First-principles data

We ran TM on SrCoCuGa2 [P4/mmm] and found that its reflectance at 589 nm is 51.88 %, its refractive index at 589 nm is 4.335, its extinction coefficient at 589 nm is 2.752, its refractive index at 193 nm is 1.192 and its extinction coefficient at 193 nm is 1.942. When Mg3SnTe4 [P2/c] is calculated with r2SCAN+rVV10, the vibrational free energy (50 K) is 20 meV/atom, the vibrational free energy (100 K) is 14 meV/atom, the vibrational free energy (200 K) is -13 meV/atom, the vibrational free energy (298 K) is -52 meV/atom, the vibrational free energy (600 K) is -215 meV/atom and the vibrational free energy (1000 K) is -491 meV/atom. When Pb4FeSb6S14 [P21/c] is calculated with B3LYP (remark: it relaxed far from the starting structure), the calculated least direct gap is 2.73 eV. When Ag6TaF12 [R-3] is calculated with r2SCAN meta-GGA, the elastic constant (C11) is 55.5 GPa, the elastic constant (C12) is 46.3 GPa, the elastic constant (C13) is 35.2 GPa, the elastic constant (C33) is 55.4 GPa, the elastic constant (C44) is 2.6 GPa and the elastic constant (C14) is 0.3 GPa. When Zr2TeS3 [C2/m] is calculated with r2SCAN+rVV10 (remark: without LO-TO splitting), the highest zone-center phonon frequency is 327 cm⁻¹. When the 121Sb Mössbauer resonance in SrZrSb2 [R3m] is calculated with r2SCAN+rVV10, the mean isomer shift against InSb is 1.08 mm/s. When sperrylite (PtAs2) is calculated with HSE06 + SOC, the undoped Seebeck coefficient (600 K) is -29 μV/K and the undoped Seebeck coefficient (900 K) is 6 μV/K. When LaYMgO4 [Pnma] is calculated with r2SCAN meta-GGA, the density is 5.74 g/cm³, the energy above competing phases is 158 meV/atom and the cohesive energy is 6.41 eV/atom. When MoRu4Al3 [P4/mmm] is calculated with r2SCAN meta-GGA, the resistivity times mean free path along worst axis is 21.2 ×10⁻¹⁶ Ω m². When Ba2Rh2Sn2N [C2/m] is calculated with r2SCAN meta-GGA, the electrons per atom (filled shells, Ba 5p) is 6.0, the band centre from the Fermi level (filled shells, Ba 5p) is -13.70 eV, the electrons per atom (filled shells, Rh 4d) is 8.2, the band centre from the Fermi level (filled shells, Rh 4d) is -2.75 eV, the electrons per atom (filled shells, Sn 5s) is 1.6 and the band centre from the Fermi level (filled shells, Sn 5s) is -7.45 eV. We ran r2SCAN+rVV10 with HSE06 band edges on a cesium-on-actinium antisite defect in Cs2Ac2ZrSe6 [C2/m] (in the growth that favours it most) (remark: further charges may be stable) and found that its formation energy with Fermi level in mid gap is 1.37 eV. When the (001) facet of Fe4N [I4/mmm] is calculated with r2SCAN meta-GGA, the surface energy is 1.84 J/m². We ran r2SCAN meta-GGA on Sr4AgAu3 [Pmm2] and found that its reflectance (450 nm) is 45 %, its reflectance (550 nm) is 46 %, its reflectance (633 nm) is 58 % and its reflectance (650 nm) is 59 %. When Sr2Ag2BiP [P3m1] is calculated with r2SCAN+rVV10, the formation energy is -0.73 eV per atom. When Ta2Co2Au [P4/mbm] is calculated with r2SCAN meta-GGA, the colour CIELAB (L*) is 77, the colour CIELAB (a*) is -1, the colour CIELAB (b*) is 0.00 and the colour CIELAB (C*) is 1. We ran r2SCAN + SOC on Hf3SiO8 [I-42m] and found that its valence spin splitting is 0.00 meV, its conduction spin splitting is 7 meV and its conduction spin splitting coefficient α is 0.13 eV Å.